Calculated properties

MACE-MPA-0 (machine-learned potential) gives rock salt HfC in Fm$\bar{3}$m a conventional cell volume (8 atoms) of 100.6 Å³ and a volume per atom of 12.57 Å³. MACE-MPA-0 (machine-learned potential) predicts that monoclinic Co$_{4}$V$_{2}$TiZrSi$_{4}$ in Pm has a conventional cell volume (12 atoms) of 157.0 Å³.